Simulation summary

NiAs-type AlAs in P63/mmc
functional: DFT (r2SCAN)
heat of formation: -0.31 eV/atom
measured: AlAs (F-43m): formation enthalpy = -0.603 eV/atom (298 K)